Simulation summary

PET-OMat-S (machine-learned potential) predicts that NbCu2Al (Fm-3m, no. 225) has a conventional cell volume of 228.0 Å³, a number of formula units Z of 4 and a volume per atom of 14.25 Å³.
DFT (r2SCAN) predicts that Hf2ZrNiIr2Al3 (Amm2) has a conventional cell volume (18 atoms) of 298.8 Å³.
r²SCAN+rVV10 gives RbF·2H2O (Ama2, no. 40) a conventional cell volume (32 atoms) of 349.8 Å³ and a volume per atom of 10.93 Å³.
MACE-MPA-0 (machine-learned potential) predicts that TiMo5Ge2 (P-4m2, no. 115) has a conventional cell volume (8 atoms) of 122.3 Å³.
r²SCAN+rVV10 gives PrAgTe2 (P-42_1m, no. 113) a conventional cell volume (Z = 2) of 254.5 Å³.
DFT (r2SCAN) gives Tm2Pd3In (P-3m1, no. 164) a conventional cell volume (Z = 2) of 230.3 Å³.
MACE-MPA-0 (machine-learned potential) predicts that Co3Cu5 (P4/mmm, no. 123) has a conventional cell volume (Z = 1) of 92.48 Å³ and a volume per atom of 11.56 Å³.
MACE-MPA-0 (machine-learned potential) gives HfTi2Pt (Ama2) a conventional cell volume (16 atoms) of 275.3 Å³.
DFT (PBEsol) predicts that Ta8Zr3Nb (C2/m) has a conventional cell volume of 448.6 Å³, a number of formula units Z of 2 and a volume per atom of 18.69 Å³.
PW91 predicts that AgBiO3 (R-3) has a conventional cell volume (hexagonal axes) of 462.5 Å³ and a number of formula units Z of 6.
SCAN+rVV10 gives SrPtH2 (R-3m, no. 166) a conventional cell volume (hexagonal axes, Z = 3) of 195.8 Å³.
vdW-DF-cx predicts that Sr2Ge (Pnma, no. 62) has a conventional cell volume of 389.2 Å³ and a number of atoms in the cell of 12.
DFT-LDA gives HfSn2GeO8 (P-1, no. 2) a conventional cell volume (12 atoms) of 135.3 Å³.
MACE-MPA-0 (machine-learned potential) gives W2Cu5Pt7Ni2 (I-42m, no. 121) a conventional cell volume of 445.9 Å³, a number of atoms in the cell of 32 and a volume per atom of 13.93 Å³.
MACE-MPA-0 (machine-learned potential) predicts that YAlO3 (R32, no. 155) has a conventional cell volume (hexagonal axes) of 351.6 Å³ and a number of atoms in the cell of 30.
PET-OMat-S (machine-learned potential) predicts that Mo2Ni11PdZn2 (I4/mmm) has a conventional cell volume (32 atoms) of 380.8 Å³.
DFT (PBEsol) predicts that L12 ScPt3 (Pm-3m, no. 221) has a conventional cell volume (Z = 1) of 61.78 Å³.
RPBE gives AgInS2 (P3m1, no. 156) a conventional cell volume of 108.2 Å³ and a number of formula units Z of 1.
DFT (r2SCAN) predicts that NiSeS (P2/m, no. 10) has a conventional cell volume (6 atoms) of 103.7 Å³.
r²SCAN+SOC predicts that Ca3La3AlGa2Si3 (C2, no. 5) has a conventional cell volume (24 atoms) of 631.2 Å³.
DFT (PBE) predicts that BaSrHf2O6 (Fm-3m, no. 225) has a conventional cell volume of 586.7 Å³ and a number of formula units Z of 4.
DFT (PBE) predicts that ordered In0.5Ga0.5As0.5Sb0.5 (Pmm2, no. 25) has a conventional cell volume (4 atoms) of 119.4 Å³ and a volume per atom of 29.85 Å³.
DFT (r2SCAN) gives AcHSe (P6_3/mmc, no. 194) a conventional cell volume (Z = 2) of 132.8 Å³.
r²SCAN+rVV10 predicts that KCuZrSe3 (Cmcm) has a conventional cell volume (Z = 4) of 568.8 Å³.